First-principles data

compound  symmetry  functional  result
SrZnBi2  I4/mmm  r2SCAN with spin-orbit coupling  E_g (r2SCAN+SOC) 0.00 eV; topological E_g (r2SCAN) 0.00 eV
Ba3Mg8Ge6  I4/mmm  r2SCAN with spin-orbit coupling  E_g (r2SCAN+SOC) 0.00 eV